DFT results

Task: estimate the r2SCAN result for Sc3Pd2Zn3 in P-62m.
Answer: ρλ product along the least favorable axis 21.4 ×10⁻¹⁶ Ω m²

Q: What does r²SCAN + spin-orbit coupling give for AgCuS in Cmcm (remark: The undoped crystal's own electrons and holes change the coefficient by 10 μV/K or more up to 10¹⁹ per cm³ at 600 K and up to 10²⁰ at 900 K, and the second set's often at heavier doping and lower temperature too. Those values, of which some even have their sign reversed, hang on the gap, and on giving electrons and holes the same relaxation time. r2SCAN usually makes a gap too narrow. HSE06 gives these bands a gap of 1.04 eV)?
A: The undoped c-axis Seebeck coefficient at 300 K is -636 μV K⁻¹, the undoped c-axis Seebeck coefficient at 600 K is -447 μV K⁻¹ and the undoped c-axis Seebeck coefficient at 900 K is -380 μV K⁻¹.

Q: What does r²SCAN+rVV10 give for Sr2Pd2Sb in C2/c?
A: The ε2^inter(3 eV) is 8.8 and the ε2^inter(5 eV) is 5.8.

Task: estimate the r²SCAN+rVV10 result for hafnium tantalum silicon oxide glass (Ta/(Hf+Ta+Si) = 0.22, Si/(Hf+Ta+Si) = 0.16) (remark: a learned potential made the glass; this method failed its lab check; its conductivities tend to be low).
Answer: Allen–Feldman κ at 600 K 0.874 W/m-K